DFT (r2SCAN) predicts that Sn4Hf5 in No. 193 has an average on-site force constant of Hf of 146 N/m and an average on-site force constant of Sn of 154 N/m.
DFT (r2SCAN) gives Mg23Th6 in No. 225 an average on-site force constant of Th of 65 N/m and an average on-site force constant of Mg of 60 N/m.